First-principles data

When Na4Au2PAs in Amm2 is calculated with HISS, the volume is 22.3 Å3/atom.

We ran DD-RSH-CAM on MgAl3ON3 in Pmn21, #31 and found that its calculated Eg^dir − Eg (DD-RSH-CAM) is 0.00 eV.

When La5Sn2OSe in P4/mmm, #123 is calculated with r2SCAN+rVV10, the DOS at EF with SOC is 0.60 per eV per atom.

We ran r²SCAN on a europium-on-hafnium substitution (Eu_Hf) in non-crystalline HfO (atomic ratio Hf:O = 33.3:66.7) (mean across sites) (remark: the same calculation in HSE06 failed its lab check; a learned potential made the glass) and found that its (-1/0) level relative to the valence band maximum is 0.35 eV and its (-2/-1) level relative to the valence band maximum is 3.12 eV.